Computed values

Formula, Space group, System, Functional, Remark, Result
Ba₄SbTe₂Cl, I4/mmm, -, SevenNet-l3i5 (machine-learned potential), -, ΔH_f -1.73 eV/atom
C₉H₉N₅O, P1̄, -, r²SCAN+rVV10 shifted to the HSE06 gap, -, calculated absorption onset relative to the band gap 0.09 eV; direct optical absorption onset E_onset at 10 μm⁻¹ 3.00 eV; direct optical absorption coefficient α at λ = 589 nm 0.00 per μm; theoretical maximum power conversion efficiency of a 0.5 μm thick solar cell from direct absorption 11.4 %
ferroelectric orthorhombic HfO₂, -, silicon substitutional on hafnium complexed with a magnesium substitutional on hafnium (SiHf–MgHf), HSE, some electrons of Mg_Hf–Si_Hf(-4) may be the host's own; Mg_Hf–Si_Hf(-4) may not be converged, "binding energy (Mg_Hf²⁻ + Si_Hf²⁻ ⇌ (Mg_Hf–Si_Hf)⁴⁻, energy cost of separating the pair) -0.26 eV"
Li6MgGa2, R-3m, (10-14) surface, r²SCAN, -, surface formation energy 0.66 J/m2